Computed values

Within GGA-PBEsol, hcp Hf in P6_3/mmc, hexagonal is found to have a unit cell volume (2 atoms) of 43.06 Å³.
Within LDA, Al2NP in P-6m2, hexagonal is found to have a unit cell volume of 76.57 Å³ and a number of formula units Z of 1.